Calculated properties

Calculations on an O interstitial defect paired with substitutional O on the C site in 4H-silicon carbide (P63mc, hexagonal) with HSE06 yield a metastable ε(2+/+) − Ev of 1.94 eV and a metastable Ec − ε(2+/+) of 1.20 eV.
With HSE06, we obtain for substitutional Sr on the Hf site paired with substitutional Sr on the Hf site in monoclinic hafnium dioxide (remark: the host may rearrange around Sr_Hf–Sr_Hf(0)) a metastable ε(0/−) − Ev of 1.42 eV and a metastable Ec − ε(0/−) of 4.27 eV.
With HSE06, we obtain for F on O's site next to F on O's site in alpha-quartz SiO2 (P3221) a metastable ε(2+/+) − Ev of 4.83 eV, a metastable Ec − ε(2+/+) of 2.95 eV, a metastable ε(+/0) − Ev of 1.92 eV, a metastable Ec − ε(+/0) of 5.87 eV, a metastable ε(0/−) − Ev of 7.70 eV and a metastable Ec − ε(0/−) of 0.08 eV.
Calculations on a H interstitial defect paired with substitutional C on the O site in monoclinic zirconium oxide (P21/c, monoclinic) with r2SCAN yield a metastable ε(4+/3+) − Ev of 1.11 eV, a metastable ε(3+/2+) − Ev of 1.89 eV, a metastable ε(2+/+) − Ev of 1.85 eV, a metastable ε(+/0) − Ev of 2.38 eV and a metastable ε(0/−) − Ev of 1.95 eV.
With HSE06, we obtain for Mg on Zn's site next to N on O's site in wurtzite ZnO (P63mc) (remark: the host may rearrange around Mg_Zn–N_O(+3)) a metastable ε(3+/2+) − Ev of 0.74 eV and a metastable Ec − ε(3+/2+) of 1.79 eV.
Calculations on a Ge vacancy defect paired with substitutional Hf on the Ge site in α-quartz germanium oxide with HSE06 (remark: Hf_Ge–v_Ge(-4) may not be converged) yield a metastable ε(3−/4−) − Ev of 4.28 eV and a metastable Ec − ε(3−/4−) of 1.18 eV.
Calculations on a H interstitial defect in silicon with r2SCAN yield a metastable ε(+/0) − Ev of 0.62 eV and a metastable ε(0/−) − Ev of 0.50 eV.
With r2SCAN, we obtain for substitutional Nb on the Sn site paired with substitutional N on the O site in cassiterite (stannic oxide) (remark: N_O–Nb_Sn(+6) may not be converged; the host may rearrange around N_O–Nb_Sn(+6)) a metastable ε(6+/5+) − Ev of 0.00 eV.